Computed values

Eu-151 Mossbauer data on La₂EuS₄ (I4̄2d, No. 122) was studied in DFT (r2SCAN), where its isomer shift against EuF3 (Eu) equals -11.4 mm/s, its quadrupole coupling (Eu) equals 8.15 mm/s, its field gradient Vzz (Eu) equals 6.48 ×10²¹ V/m² and its field gradient's asymmetry (Eu) equals 0.00.

Eu-151 Mossbauer data on Sr₃EuN₂I₂ (P3m1, No. 156) was studied in r2SCAN+rVV10, where its isomer shift against EuF3 (Eu) equals -9.1 mm/s, its quadrupole coupling (Eu) equals 10.90 mm/s, its field gradient Vzz (Eu) equals 8.67 ×10²¹ V/m² and its field gradient's asymmetry (Eu) equals 0.00.

Within DFT (r2SCAN), the 151Eu Mössbauer spectrum of LiEu2 (I4/mmm) is found to have an isomer shift against EuF3 (Eu) of -6.7 mm/s, a quadrupole coupling (Eu) of 2.89 mm/s, a field gradient Vzz (Eu) of 2.30 ×10²¹ V/m² and a field gradient's asymmetry (Eu) of 0.00.